Calculated properties

Ba6Sb2AsBr3 (space group C2/m); r2SCAN+rVV10; energy above the hull (EAH): 23 meV/atom; crystal binding energy relative to isolated atoms: 4.03 eV per atom; mass density: 4.73 g cm⁻³; formation energy E_f calculated with spin–orbit coupling (SOC): -1.822 eV per atom
C18H16N4O2S (space group P1, no. 1); r2SCAN+rVV10; energy above the hull (EAH): 208 meV/atom; crystal binding energy relative to isolated atoms: 5.08 eV per atom; mass density: 1.53 g cm⁻³
Na4ScPu3S8 (space group R-3m, no. 166); r2SCAN; energy above the hull (EAH): 9 meV/atom; crystal binding energy relative to isolated atoms: 4.55 eV per atom; mass density: 5.10 g cm⁻³; formation energy E_f calculated with spin–orbit coupling (SOC): -1.937 eV per atom
Na2MnCr2Se6 (space group C2/m); r2SCAN; energy above the hull (EAH): 3 meV/atom; crystal binding energy relative to isolated atoms: 3.49 eV per atom; mass density: 4.61 g cm⁻³
C10H18CuN6S2 (space group P-1, no. 2); r2SCAN+rVV10; energy above the hull (EAH): 211 meV/atom; crystal binding energy relative to isolated atoms: 4.33 eV per atom; mass density: 1.72 g cm⁻³
GaPuO4(OH)2 (space group P-1); r2SCAN; energy above the hull (EAH): 112 meV/atom; crystal binding energy relative to isolated atoms: 4.59 eV per atom; mass density: 6.52 g cm⁻³; formation energy E_f calculated with spin–orbit coupling (SOC): -1.867 eV per atom
Ag2PbHgCl6 (space group R3); r2SCAN+rVV10; energy above the hull (EAH): 47 meV/atom; crystal binding energy relative to isolated atoms: 2.72 eV per atom; mass density: 5.40 g cm⁻³; formation energy E_f calculated with spin–orbit coupling (SOC): -0.878 eV per atom
ScZrMoO6 (space group P42nm, no. 102); r2SCAN+U; energy above the hull (EAH): 57 meV/atom; mass density: 5.03 g cm⁻³
Cu3VTe2Se2 (space group Cmm2, no. 35); r2SCAN; energy above the hull (EAH): 2 meV/atom; crystal binding energy relative to isolated atoms: 3.68 eV per atom; mass density: 5.73 g cm⁻³; formation energy E_f calculated with spin–orbit coupling (SOC): -0.433 eV per atom
Na3LiPu2O6 (space group C2/m, no. 12); r2SCAN+U; energy above the hull (EAH): 39 meV/atom; mass density: 6.76 g cm⁻³
TlTc(SO4)2 (space group R-3, no. 148); r2SCAN; energy above the hull (EAH): 21 meV/atom; crystal binding energy relative to isolated atoms: 4.46 eV per atom; mass density: 4.85 g cm⁻³; formation energy E_f calculated with spin–orbit coupling (SOC): -1.361 eV per atom
Ba4AgTa3O12 (space group Im-3m, no. 229); r2SCAN; energy above the hull (EAH): 82 meV/atom; crystal binding energy relative to isolated atoms: 6.44 eV per atom; mass density: 7.93 g cm⁻³; formation energy E_f calculated with spin–orbit coupling (SOC): -2.987 eV per atom